Computed values

[TASK] Mn2Co3Si (space group Cmmm): total moment μ_tot = 9.73 μB per formula unit
[r2SCAN meta-GGA] ReAgKBr5Cl (space group P1, no. 1) (remark: another spin order may be lower): net moment per formula unit = 3.00 μB
[r2SCAN+rVV10] IrSeBr (space group Pmn21): magnetic moment per formula unit = 0.00 μB
[r2SCAN meta-GGA] LiBF4 (space group Pmn2_1, no. 31): total spin moment per formula unit = 0.00 μB
[r2SCAN+rVV10] chalcopyrite AgTlTe2: magnetic moment per formula unit = 0.00 μB
[r2SCAN meta-GGA] RuMnBiO6 (space group P312, no. 149): total moment μ_tot = 0.00 μB per formula unit
[r2SCAN meta-GGA] Co6TiZr2Sc3 (space group Cmmm, no. 65) (remark: doubtful: two programs disagree under PBEsol; another spin order may be lower): net magnetic moment = 3.53 μB per formula unit
[r2SCAN+U] HfCo2ZnO6 (space group P2_1, no. 4): net magnetic moment = 0.00 μB/formula unit
[r2SCAN meta-GGA] FeCoS4 (space group P2/m, no. 10): net moment per formula unit = 1.00 μB
[r2SCAN+U] α-Bi2O3: total magnetic moment = 0.00 μB/formula unit
[r2SCAN+rVV10] Bi4NaS7 (space group R-3m, no. 166) (remark: the magnetic order is undecided): magnetic moment per formula unit = 0.86 μB
[r2SCAN+rVV10] SnInBr3 (space group R3c, no. 161): total spin moment = 0.00 μB/formula unit
[r2SCAN meta-GGA] Ir3ZrMg2 (space group P-3m1, no. 164): total magnetic moment = 0.00 μB/formula unit
[DFT (PBE)] GaPtMn (space group P6_3/mmc, no. 194): net moment = 3.40 μB/formula unit
[r2SCAN+U] Mn3Be10O16 (space group P2/m, no. 10): magnetic moment = 0.00 μB per formula unit
[HSE06 hybrid DFT] MnRhCoGa (space group F-43m) (remark: other calculations of this phase find no net moment): net moment m per formula unit = 5.07 Bohr magnetons
[DFT (PBEsol)] GaCoRbF6 (space group P-31m, no. 162) (remark: another spin order may be lower): net moment = 3.26 μB/formula unit
[r2SCAN meta-GGA] LaTlF6 (space group Pmn2_1, no. 31): net moment per formula unit = 0.00 μB
[r2SCAN meta-GGA] Cr4YC4 (space group I4/m, no. 87) (remark: doubtful): net moment = 3.74 μB/formula unit
[HSE06 hybrid DFT] Sc4Se5S (space group C2/m, no. 12): total spin moment = 0.00 μB per formula unit
[r2SCAN meta-GGA] Be2Pd (space group Fddd, no. 70): total magnetic moment = 0.00 μB per formula unit
[HSE12s] NiSrO3 (space group Pm-3m, no. 221) (remark: doubtful): net moment m per formula unit = 0.00 Bohr magnetons
[DFT (PBEsol)] BiRhBa (space group C2/m, no. 12): magnetic moment = 0.00 μB/formula unit
[PBEsol+SOC] Ba2CaRuO6 (space group Fm-3m) (remark: not the ground state): net moment = 1.89 μB/formula unit